We ran r2SCAN+U on Co2TeO3 in C2/c and found that its vibrational entropy at 50 K is 16.2 J/(mol K), its vibrational entropy at 100 K is 46.8 J/(mol K), its vibrational entropy at 200 K is 103.8 J/(mol K), its vibrational entropy at 298 K is 149.4 J/(mol K), its vibrational entropy at 600 K is 243.0 J/(mol K) and its vibrational entropy at 1000 K is 316.8 J/(mol K). When Zr3Zn2In in #123 is calculated with r²SCAN, the distance to the convex hull is 39 meV/atom, the cohesive energy is 4.06 eV per atom, the density of states at the Fermi energy is 0.73 per eV per atom, the γ_bare is 10.32 mJ/(mol K²) and the calculated density is 7.36 g/cm3. When Ca2Zn2GeSi in P-6m2 is calculated with r²SCAN, the distance to the convex hull is 1 meV/atom, the cohesive energy is 3.19 eV per atom, the density of states at the Fermi energy is 0.12 per eV per atom, the γ_bare is 1.62 mJ/(mol K²) and the calculated density is 4.04 g/cm3. When CaPdO3 in #63 is calculated with r²SCAN, the lowest q = 0 optical phonon frequency ν_opt (minus sign if imaginary) is 136.2 cm^-1, the mean linear expansion coefficient α at 300 K is 7.792 ppm/K, the overall Grueneisen parameter (T = 300 K) is 1.343, the Cp (300 K) is 95.65 J/(mol K) and the entropy at 298.15 K is 84.60 J/(mol K). When Co5Cu in #187 is calculated with PBEsol+DMFT, the electronic specific-heat coefficient γ is 67.14 mJ/(mol K²). In the lab, Mo (Im-3m) shows a Sommerfeld coefficient of 1.91 mJ/(mol K²) (bcc). We ran PBEsol+DMFT on Mo and found that its electronic specific-heat coefficient γ is 1.532 mJ/(mol K²). We ran PBEsol+DMFT on RhCuAl3 in #107 and found that its electronic specific-heat coefficient γ is 4.880 mJ/(mol K²). When V4Mo2Ru3 in #164 is calculated with r²SCAN, the distance to the convex hull is 83 meV/atom, the cohesive energy is 5.63 eV per atom, the density of states at the Fermi energy is 1.00 per eV per atom, the γ_bare is 21.33 mJ/(mol K²) and the calculated density is 9.34 g/cm3.